First-principles data

Sc2RhPtIn4 (Amm2) was studied in DFT (r2SCAN), where its density of states at the Fermi level equals 0.52 per eV per atom.

Within DFT (r2SCAN), Pd5SiSb (P4/mmm, #123) is found to have a density of states at the Fermi level of 0.35 per eV per atom.

HfNbRu2 (Fm-3m, #225) was studied in DFT (r2SCAN), where its density of states at the Fermi level equals 0.78 per eV per atom.

Within DFT (r2SCAN), Mg4Sn (Imma, #74) is found to have a density of states at the Fermi level of 0.36 per eV per atom.

MgW4O12 (P-42m) was studied in r2SCAN+U, where its density of states at the Fermi level equals 0.13 per eV per atom.

Ca2AlSi2 (Immm, #71) was studied in DFT (r2SCAN), where its density of states at the Fermi level equals 0.36 per eV per atom.

Pd2Zn13 (C2/m) was studied in DFT (r2SCAN), where its density of states at the Fermi level equals 0.21 per eV per atom.

Within r2SCAN+U+rVV10, KAg2CuCl6 (P1, #1) is found to have a density of states at the Fermi level of 0.30 per eV per atom.

YGa2 (Imma, #74) was studied in DFT (r2SCAN), where its density of states at the Fermi level equals 0.48 per eV per atom.

MnVS4 (P2/m, #10) was studied in r2SCAN+rVV10, where its density of states at the Fermi level equals 0.25 per eV per atom.

Within DFT (r2SCAN), Fe3RhIr12 (P4/mmm, #123) is found to have a density of states at the Fermi level of 0.83 per eV per atom.

La2Ru3Ge5 (Ibam) was studied in DFT (r2SCAN), where its density of states at the Fermi level equals 0.18 per eV per atom.

La3ScO (Pm-3m, #221) was studied in r2SCAN+rVV10, where its density of states at the Fermi level equals 0.81 per eV per atom.

Within DFT (r2SCAN), Sr2Mg6Au3 (P-62m, #189) is found to have a density of states at the Fermi level of 0.49 per eV per atom.

Within r2SCAN+rVV10, Rb3Sc2HfTe6 (C2/m, #12) is found to have a density of states at the Fermi level of 0.45 per eV per atom.

Mg5Sb4 (Cmce) was studied in DFT (r2SCAN), where its density of states at the Fermi level equals 0.21 per eV per atom.